La6Co2Zn intermetallic in Immm by DFT (r2SCAN) => unit cell volume 1015 Å³, number of atoms in the cell 36
IrCo2NiAl4 intermetallic in R-3m by MACE-MPA-0 (machine-learned potential) => unit cell volume (hexagonal axes, 24 atoms) 295.8 Å³